First-principles data

Crystal, Space group, System, Theory, Entropy at 298.15 K [J/(mol K)], measured
TiAgAl2, P-6m2, -, PET-OMAD-S (machine-learned potential), 120.60, -
GaAlAsSb, P3m1, -, PET-OMAD-S (machine-learned potential), 136.00, -
cesium bromide (CsBr), P63/mmc, input structure in space group P63/mmc, GGA-PBEsol, 116.20, "CsBr (CsCl type, Pm-3m): standard entropy = 27.1 cal/(mol K) (298 K)"
rhombohedral BTO (BaTiO3), -, -, PET-OMAD-S (machine-learned potential), 108.30, BaTiO3 (P4mm): standard entropy = 25.8 cal/(mol K) (298 K)
C40 chromium disilicide (CrSi2), -, -, GGA-PBEsol, 52.14, standard entropy = 13.96 cal/(mol K) (298 K)
hafnia (HfO2), P42/nmc, at 5 GPa, PET-OMAD-S (machine-learned potential), 59.25, "HfO2 (monoclinic, P21/c) at ambient pressure: standard entropy = 59.4 J/(mol K) (298 K)"
CaMg2P2, P-3m1, -, PET-OMAD-S (machine-learned potential), 129.20, -
ordered Ba0.5Ca0.5Se, R-3m, -, PET-OMAD-S (machine-learned potential), 81.76, -
YN, P63/mmc, -, GGA-PBEsol, 41.42, YN (Fm-3m): standard entropy = 37.67 J/(mol K) (298 K)
Cd2SrO3, P-3m1, -, GGA-PBEsol, 169.20, -
NiCuSb2, P-3m1, -, PET-OMAD-S (machine-learned potential), 152.32, -
ScInTe2, R-3m, -, GGA-PBEsol, 181.76, -